SrV2O6 (C2/m); r²SCAN; ρ_calc: 3.43 g/cc; decomposition energy (negative if stable): 18 meV/atom; energy of cohesion: 5.93 eV/atom
AuIn (I41/amd); r²SCAN; ρ_calc: 12.74 g/cc; mean NN distance: 3.023 Å; a-axis length: 4.275 Å; length of lattice vector c: 8.894 Å; ⟨d⟩ from the In site to its 12 NNs: 3.064 Å
Sc4Bi2O (I4/mmm); r²SCAN; ρ_calc: 6.90 g/cc; decomposition energy (negative if stable): 104 meV/atom; energy of cohesion: 4.72 eV/atom; DOS(EF): 0.52 per eV per atom
HfZr7N4 (P3m1); r²SCAN; ρ_calc: 7.411 g/cc; mean NN distance: 2.265 Å; a-axis length: 6.563 Å; length of lattice vector c: 5.245 Å; mean interatomic distance between hafnium and its 3 nearest neighbouring atoms: 2.232 Å; mean interatomic distance between zirconium and its 3 nearest neighbouring atoms: 2.284 Å
Bi(HSeO3)(SeO3) (Cmc21); r2SCAN+D4; ρ_calc: 4.61 g/cc; decomposition energy (negative if stable): 46 meV/atom
Tb3CoO6 (Cmc21); r²SCAN; ρ_calc: 7.83 g/cc; decomposition energy (negative if stable): 40 meV/atom
La12Cu11Sb16 (P-4); r²SCAN; ρ_calc: 7.42 g/cc; decomposition energy (negative if stable): 5 meV/atom; energy of cohesion: 4.32 eV/atom; DOS(EF): 0.20 per eV per atom
In2Ge2ScGaS6 (C2); r²SCAN; ρ_calc: 4.309 g/cc; ⟨d⟩ from the S site to its 6 NNs: 2.824 Å
AgZn2InSe4 (I-42m); r²SCAN; ρ_calc: 5.50 g/cc; decomposition energy (negative if stable): 16 meV/atom; energy of cohesion: 2.97 eV/atom
ZrTaV2Se6 (P-3c1); r2SCAN+rVV10; ρ_calc: 6.77 g/cc; decomposition energy (negative if stable): 43 meV/atom; energy of cohesion: 5.20 eV/atom; DOS(EF): 0.44 per eV per atom
Cs(H2SeO3)(HSeO3) (P1); r2SCAN+rVV10; ρ_calc: 3.97 g/cc; decomposition energy (negative if stable): -20 meV/atom; energy of cohesion: 3.67 eV/atom
ZnHfO3 (R-3c); r²SCAN; ρ_calc: 8.21 g/cc; decomposition energy (negative if stable): 79 meV/atom; energy of cohesion: 6.13 eV/atom